formula  symmetry  method  remark  result  experimental value
SrCr4S7  P21  r2SCAN  -  ΔE_hull 28 meV/atom; cohesive energy Ec 4.29 eV/atom; volumetric mass density 3.81 g/cc  -
Ca2LaRuO6  P-1  r2SCAN  -  ΔE_hull 0.0 meV/atom; cohesive energy Ec 5.86 eV/atom; volumetric mass density 5.21 g/cc  -
SrAgSbTe3  P2_1/m, monoclinic  r2SCAN+rVV10  -  ΔE_hull 42 meV/atom; cohesive energy Ec 3.28 eV/atom; volumetric mass density 6.17 g/cc; E_form (SOC) -0.702 eV/atom  -
K3ZnMn2F9  P-3m1, trigonal  r2SCAN+U  -  ΔE_hull 2 meV/atom; volumetric mass density 3.61 g/cc  -
TlIn3Br4  Cmmm  r2SCAN+rVV10  -  ΔE_hull 66 meV/atom; cohesive energy Ec 2.76 eV/atom; volumetric mass density 5.10 g/cc; E_form (SOC) -0.701 eV/atom  -
KTaN2  I-42d, tetragonal  r2SCAN  -  ΔE_hull 7 meV/atom; cohesive energy Ec 5.71 eV/atom; volumetric mass density 5.61 g/cc; E_form (SOC) -1.110 eV/atom  -
iseite (Mn2Mo3O8)  -  r2SCAN+U  -  ΔE_hull 72 meV/atom; volumetric mass density 5.82 g/cc  density = 5.75 g/cm³ (pycnometry)
Ca2AuN  R-3m, rhombohedral  r2SCAN  -  ΔE_hull 18 meV/atom; cohesive energy Ec 4.00 eV/atom; volumetric mass density 6.00 g/cc; E_form (SOC) -0.877 eV/atom  -
Magnéli phase Ti9O17  -  r2SCAN+U  -  ΔE_hull 5 meV/atom; volumetric mass density 4.23 g/cc  -
Ra2UTiO6  I4/mmm, tetragonal  r2SCAN+U  -  ΔE_hull 0.0 meV/atom; volumetric mass density 8.93 g/cc  -
KNaI2  R-3m, rhombohedral  r2SCAN+rVV10  -  ΔE_hull 9 meV/atom; cohesive energy Ec 2.81 eV/atom; volumetric mass density 3.49 g/cc; E_form (SOC) -1.559 eV/atom  -
SrCaSb  I4/mmm, tetragonal  r2SCAN+rVV10  -  ΔE_hull 0.0 meV/atom; cohesive energy Ec 3.44 eV/atom; volumetric mass density 4.05 g/cc; E_form (SOC) -1.123 eV/atom  -
Tl4Ho3PuS8  R-3m, rhombohedral  r2SCAN+rVV10  4f levels left out  ΔE_hull 2 meV/atom; volumetric mass density 7.31 g/cc; total mag. moment w/o 4f contribution 0.00 μB per formula unit  -
CsSb4O6I  P6/mmm, hexagonal  r2SCAN+rVV10  -  ΔE_hull 36 meV/atom; cohesive energy Ec 4.01 eV/atom; volumetric mass density 5.04 g/cc; E_form (SOC) -1.460 eV/atom  -
CsIrHF6  P1, triclinic  r2SCAN  -  ΔE_hull 39 meV/atom; cohesive energy Ec 3.73 eV/atom; volumetric mass density 4.89 g/cc; E_form (SOC) -2.043 eV/atom  -
Li4Co3O7  P-1, triclinic  r2SCAN+U  -  ΔE_hull 7 meV/atom; volumetric mass density 4.72 g/cc  -
CaYV2O6  P2_1, monoclinic  r2SCAN+U  -  ΔE_hull 0.0 meV/atom; volumetric mass density 4.92 g/cc  -
Ag3RhF6  P2_1/c, monoclinic  r2SCAN  -  ΔE_hull 0.0 meV/atom; cohesive energy Ec 3.40 eV/atom; volumetric mass density 6.38 g/cc  -
CsRaPSe4  P21/m  r2SCAN+rVV10  -  ΔE_hull 0.0 meV/atom; cohesive energy Ec 3.63 eV/atom; volumetric mass density 4.96 g/cc; E_form (SOC) -1.229 eV/atom  -
K2AgAsO4  I-4, tetragonal  r2SCAN  -  ΔE_hull 23 meV/atom; cohesive energy Ec 3.84 eV/atom; volumetric mass density 4.01 g/cc  -
TlSe-type KInS2  I4/mcm, tetragonal  r2SCAN  -  ΔE_hull 25 meV/atom; cohesive energy Ec 3.43 eV/atom; volumetric mass density 3.54 g/cc  -
KHoP4O12  C2/c, monoclinic  r2SCAN  4f levels left out  ΔE_hull 0.0 meV/atom; volumetric mass density 3.71 g/cc  -
NaVI4  P-1, triclinic  r2SCAN+U+rVV10  -  ΔE_hull 40 meV/atom; volumetric mass density 4.63 g/cc; E_form (SOC) -0.826 eV/atom  -
vacancy-ordered double perovskite Cs2SnCl6  -  r2SCAN+rVV10  -  ΔE_hull 0.0 meV/atom; cohesive energy Ec 3.32 eV/atom; volumetric mass density 3.65 g/cc; E_form (SOC) -1.880 eV/atom  -
NaLi6TaO6  R-3m, rhombohedral  r2SCAN  -  ΔE_hull 19 meV/atom; cohesive energy Ec 4.89 eV/atom; volumetric mass density 4.16 g/cc; E_form (SOC) -2.352 eV/atom  -
Cs2HfSe3  Cmcm, orthorhombic  r2SCAN+rVV10  -  ΔE_hull 0.0 meV/atom; cohesive energy Ec 4.35 eV/atom; volumetric mass density 5.18 g/cc; E_form (SOC) -1.623 eV/atom  -
Hg2GeI6  C2/m  r2SCAN+rVV10  -  ΔE_hull 35 meV/atom; cohesive energy Ec 1.87 eV/atom; volumetric mass density 5.96 g/cc; E_form (SOC) -0.285 eV/atom  -
PbUCl6  P-31c, trigonal  r2SCAN+U  -  ΔE_hull 21 meV/atom; volumetric mass density 4.32 g/cc  -
CsMnBr2Cl  P4/mmm, tetragonal  r2SCAN+U+rVV10  -  ΔE_hull 23 meV/atom; volumetric mass density 4.31 g/cc  -
C10H8CdN6Se2  P21/c  r2SCAN+rVV10  -  ΔE_hull 276 meV/atom; cohesive energy Ec 4.80 eV/atom; volumetric mass density 2.40 g/cc  -
K2Ca3I8  C2/m, monoclinic  r2SCAN+rVV10  -  ΔE_hull 30 meV/atom; cohesive energy Ec 3.33 eV/atom; volumetric mass density 3.50 g/cc; E_form (SOC) -1.762 eV/atom  -
Li2VF5  C2/c, monoclinic  r2SCAN+U  -  ΔE_hull 2 meV/atom; volumetric mass density 3.18 g/cc  -